C8H10K4O13 (C2), p-type carriers by HSE06 + spin-orbit coupling (remark: The holes are so heavy that they may hop rather than move in bands, which the calculation assumes) => thermopower S with 1e+18 carriers/cm³ at 900 K 783 μV/K, thermopower S with 1e+19 carriers/cm³ at 900 K 584 μV/K, thermopower S with 1e+20 carriers/cm³ at 900 K 386 μV/K, thermopower S with 1e+21 carriers/cm³ at 900 K 186 μV/K
layered double perovskite Cs4CdSb2Cl12, electron carriers by HSE06 + spin-orbit coupling => thermopower S with 1e+18 carriers/cm³ at 900 K -632 μV/K, thermopower S with 1e+19 carriers/cm³ at 900 K -433 μV/K, thermopower S with 1e+20 carriers/cm³ at 900 K -237 μV/K, thermopower S with 1e+21 carriers/cm³ at 900 K -42 μV/K
Zn2Ti3O8 (C2/m), electrons by r2SCAN + spin-orbit coupling => thermopower S with 1e+18 carriers/cm³ at 900 K -741 μV/K, thermopower S with 1e+19 carriers/cm³ at 900 K -543 μV/K, thermopower S with 1e+20 carriers/cm³ at 900 K -347 μV/K, thermopower S with 1e+21 carriers/cm³ at 900 K -170 μV/K
Ba3ScTe5 (P6_3/mcm), p-type carriers by r2SCAN + spin-orbit coupling (remark: The undoped crystal's own electrons and holes change the coefficient by 10 μV/K or more up to 10²⁰ per cm³ at 300 K, up to 10²¹ at 600 K and up to 10²¹ at 900 K, and the second set's often at heavier doping and lower temperature too. Those values, of which some even have their sign reversed, hang on the overlap, and on giving electrons and holes the same relaxation time. r2SCAN can close a real gap. HSE06 gives these bands no gap) => thermopower S with 1e+18 carriers/cm³ at 900 K 3 μV/K, thermopower S with 1e+19 carriers/cm³ at 900 K 3 μV/K, thermopower S with 1e+20 carriers/cm³ at 900 K 2 μV/K, thermopower S with 1e+21 carriers/cm³ at 900 K -2 μV/K
beta′-As2Te3, electron carriers by r2SCAN + spin-orbit coupling (remark: The undoped crystal's own electrons and holes change the coefficient by 10 μV/K or more up to 10¹⁹ per cm³ at 600 K and up to 10²⁰ at 900 K, and the second set's often at heavier doping and lower temperature too. Those values hang on the gap, and on giving electrons and holes the same relaxation time. r2SCAN usually makes a gap too narrow. In the DFT code and without spin-orbit coupling, HSE06 gives these bands a gap of 0.62 eV) => thermopower S with 1e+18 carriers/cm³ at 900 K -21 μV/K, thermopower S with 1e+19 carriers/cm³ at 900 K -87 μV/K, thermopower S with 1e+20 carriers/cm³ at 900 K -222 μV/K, thermopower S with 1e+21 carriers/cm³ at 900 K -100 μV/K
SiSeS (Ima2), electrons by HSE06 + spin-orbit coupling => thermopower S with 1e+18 carriers/cm³ at 900 K -655 μV/K, thermopower S with 1e+19 carriers/cm³ at 900 K -457 μV/K, thermopower S with 1e+20 carriers/cm³ at 900 K -263 μV/K, thermopower S with 1e+21 carriers/cm³ at 900 K -102 μV/K
Hg3AsS4Cl (P6_3mc), electron carriers by r2SCAN + spin-orbit coupling => thermopower S with 1e+18 carriers/cm³ at 900 K -557 μV/K, thermopower S with 1e+19 carriers/cm³ at 900 K -359 μV/K, thermopower S with 1e+20 carriers/cm³ at 900 K -170 μV/K, thermopower S with 1e+21 carriers/cm³ at 900 K -48 μV/K
In3GaO6 (Cmc21), electrons by r2SCAN + spin-orbit coupling => thermopower S with 1e+18 carriers/cm³ at 900 K -431 μV/K, thermopower S with 1e+19 carriers/cm³ at 900 K -239 μV/K, thermopower S with 1e+20 carriers/cm³ at 900 K -87 μV/K